When Y$_3$AlN$_4$ (R$\bar{3}$m) is calculated with r2SCAN+rVV10, the unit-cell volume (hexagonal axes) is 311.3 Å³, the number of formula units Z is 3 and the volume per atom is 12.97 Å³. When K$_6$AsBi (P$\bar{6}$m2) is calculated with HSE06 hybrid DFT, the unit-cell volume is 332.6 Å³ and the number of formula units Z is 1. When NaNb$_{12}$C$_9$S$_6$ (P$\bar{3}$1m) is calculated with r2SCAN meta-GGA, the unit-cell volume (28 atoms) is 408.8 Å³. We ran DFT (PBEsol) on MgLaZn (P$\bar{6}$2m) and found that its unit-cell volume is 218.0 Å³, its number of formula units Z is 3 and its volume per atom is 24.22 Å³. We ran DFT (PBE) on TlCrCl3 (Cmcm) and found that its unit-cell volume (Z = 4) is 553.2 Å³. We ran BEEF-vdW on LaCuZnGe2 (I-4m2) and found that its unit-cell volume (10 atoms) is 195.6 Å³. When ordered Hf$_{0.5}$Zr$_{0.5}$N (I4$_1$/amd) is calculated with r2SCAN meta-GGA, the unit-cell volume (16 atoms) is 189.3 Å³. When La$_2$LuAlO$_6$ (R$\bar{3}$) is calculated with DFT (PBEsol), the unit-cell volume (hexagonal axes) is 377.1 Å³ and the number of formula units Z is 3. When B2 ScPt is calculated with DFT (PBE), the unit-cell volume (2 atoms) is 35.99 Å³. We ran optB86b-vdW on Fr2AgScBr2Cl4 (I4/mmm) and found that its unit-cell volume (Z = 2) is 601.7 Å³ and its volume per atom is 30.08 Å³. We ran DFT (PBEsol) on omega-phase Ti and found that its unit-cell volume (3 atoms) is 49.41 Å³. When TaRuPt$_4$ (F$\bar{4}$3m) is calculated with HSE06 hybrid DFT, the unit-cell volume is 384.8 Å³, the number of atoms in the cell is 24 and the volume per atom is 16.03 Å³. When Pb$_2$HfF$_8$ (Pnma) is calculated with HSE06 hybrid DFT, the unit-cell volume (Z = 4) is 647.7 Å³ and the volume per atom is 14.72 Å³. We ran r2SCAN meta-GGA on Ba$_2$Ga$_7$Si (P$\bar{4}$m2) and found that its unit-cell volume (Z = 1) is 222.0 Å³ and its volume per atom is 22.20 Å³. We ran r2SCAN meta-GGA on HfTiZr$_4$Sn$_4$ (P4/m) and found that its unit-cell volume is 222.2 Å³ and its number of formula units Z is 1. We ran r2SCAN+U+rVV10 on Cu$_2$CdTe$_3$O$_8$Cl$_2$ (P2/c) and found that its unit-cell volume (32 atoms) is 524.2 Å³ and its volume per atom is 16.38 Å³. When BeCN$_2$ (R$\bar{3}$m) is calculated with r2SCAN+rVV10, the unit-cell volume (hexagonal axes) is 96.72 Å³ and the number of atoms in the cell is 12. When TaWMoRh (P4mm) is calculated with r2SCAN meta-GGA, the unit-cell volume is 63.29 Å³ and the number of formula units Z is 1. When HfZrTi$_2$S$_8$ (P2/m) is calculated with BEEF-vdW, the unit-cell volume is 272.8 Å³, the number of formula units Z is 1 and the volume per atom is 22.73 Å³. When Zr$_5$NbBC$_4$ (C2/m) is calculated with r2SCAN meta-GGA, the unit-cell volume is 310.5 Å³ and the number of formula units Z is 2. When TiAl3-type Pd$_3$Tl (I4/mmm) is calculated with r2SCAN meta-GGA, the unit-cell volume is 132.2 Å³, the number of formula units Z is 2 and the volume per atom is 16.52 Å³. When Rh$_2$Sn$_3$Pb (Fmm2) is calculated with DFT (PBEsol), the unit-cell volume is 478.2 Å³, the number of formula units Z is 4 and the volume per atom is 19.93 Å³. We ran r2SCAN meta-GGA on NbAgNi4 (F-43m) and found that its unit-cell volume (24 atoms) is 298.2 Å³. When LaNi2GeN (Cmcm) is calculated with PET-OMat-S (machine-learned potential), the unit-cell volume is 295.4 Å³, the number of atoms in the cell is 20 and the volume per atom is 14.77 Å³.